When MnC10O2N8H8 (space group P-1) is calculated with r²SCAN+rVV10, the abs(C_Q) for O is 15.7 MHz and the highest O NQR frequency is 4.42 MHz. When Sr₂Au₃AlPb₄ (space group #115) is calculated with SevenNet-l3i5 (machine-learned potential), the lowest zone-center optical phonon frequency (negative if imaginary) is -43.49 cm-1. When antiperovskite Tb₃InN is calculated with DFT-r2SCAN, the C_abs/V of a small sphere in water (400–700 nm) is 15 μm²/μm³ and the C_abs/V of a small sphere in water (700–1350 nm) is 2.0 μm²/μm³. We ran DFT-r2SCAN on TiZn (space group #123) and found that its mean-field transition temperature T_MF is 354 K, its Weiss temperature is 271 K and its width of the magnon spectrum is 433 meV.